First-principles data

Q: What does r2SCAN and r2SCAN+rVV10 give for Ag2S3 (space group Fdd2) (remark: has imaginary modes)?
A: The highest longitudinal-optic (LO) polar mode frequency is 446 1/cm.

Task: estimate the r2SCAN result for inverse spinel magnesium indium oxide (space group Imma).
Answer: highest longitudinal-optic (LO) polar mode frequency 656 1/cm

Q: What does r2SCAN+U and HSE06 give for trigonal BaMn(SO<sub>4</sub>)<sub>2</sub> (space group P321)?
A: The highest longitudinal-optic (LO) polar mode frequency is 1216 1/cm.

Task: estimate the r2SCAN and HSE06 result for monoclinic BaMgF<sub>6</sub> (space group C2/m).
Answer: highest longitudinal-optic (LO) polar mode frequency 590 1/cm

Q: What does r2SCAN and r2SCAN+rVV10 give for monoclinic Sr<sub>5</sub>N<sub>2</sub>S<sub>2</sub> (space group C2/m)?
A: The highest longitudinal-optic (LO) polar mode frequency is 430 1/cm.

Task: estimate the r2SCAN result for Li2B3O4F3 (space group P212121).
Answer: highest longitudinal-optic (LO) polar mode frequency 1492 1/cm

Task: estimate the r2SCAN+U and HSE06 result for monoclinic BaMo<sub>2</sub>O<sub>2</sub>(P<sub>2</sub>O<sub>7</sub>)<sub>2</sub> (space group P2<sub>1</sub>/c).
Answer: highest longitudinal-optic (LO) polar mode frequency 1268 1/cm

Q: What does r2SCAN and HSE06 give for monoclinic AgRuF<sub>5</sub> (space group C2/c)?
A: The highest longitudinal-optic (LO) polar mode frequency is 676 1/cm.